First-principles data

Calculations on InNSr₄ in Cmcm with r²SCAN+rVV10 yield a cell volume V (24 atoms) of 784.1 Å³ and a volume per atom of 32.67 Å³.

With r²SCAN+D3(BJ), we obtain for PtS₂Se₂Sn in Pm a unit-cell volume (Z = 1) of 133.2 Å³.

Calculations on LuIrO4 in Cmc21 with r2SCAN meta-GGA yield a cell volume (Z = 4) of 297.1 Å³.

Calculations on CdHgSTe in Pmm2 with PET-OMAD-S (machine-learned potential) yield a unit cell volume of 118.0 Å³, a number of formula units Z of 1 and a volume per atom of 29.49 Å³.